DFT results

| Compound | Space group | Case | observed | Theory | Theoretical energy gap [eV] |
|---|---|---|---|---|---|
| Zr2B3 | Cmcm | uniaxial strain ε = -1% along [001] | - | DFT-PBEsol | 0.00 |
| RbPO3 | P-421c | - | - | DFT (r2SCAN) | 6.05 |
| BiFeO3 | R3m | - | - | hybrid DFT (HSE06) | 3.62 |
| TiCr2Mn3 | P4/mmm | - | - | DFT (r2SCAN) | 0.00 |
| trigonal BaSi2 | P-3m1 | - | BaSi2 (phase not stated): band gap 1.3 eV (indirect, approximate) | hybrid DFT (HSE06) | 0.00 |
| CdAlSbPo | R3m | - | - | hybrid DFT (HSE06) | 0.89 |
| KTiCl3 | P1 | - | - | hybrid DFT (HSE06) | 2.40 |
| CsLuRuH6 | F-43m | - | - | HLE16 | 2.41 |
| Be2SnGePAs3 | P1 | at 0.5 gigapascals | - | DFT-PBEsol | 0.56 |
| Sr2ZnIrO6 | I4/m | - | - | hybrid DFT (HSE06) | 1.74 |
| Ba2GaSiP | P2_1/m | - | - | hybrid DFT (HSE06) | 0.40 |
| ZrFeRuSn | F-43m | - | - | hybrid DFT (HSE06) | 0.00 |
| GaB4As3PSb | P1 | - | - | DFT (LDA) | 0.86 |
| Ag2CdSiSe3Te | Cm | at 1 gigapascals | - | DFT-PBEsol | 0.28 |
| Fe2ZnAl3 | Amm2 | spin polarisation off | - | DFT (r2SCAN) | 0.00 |
| Mg3Te2S | Cm | - | - | HSE06+D3(BJ) | 2.61 |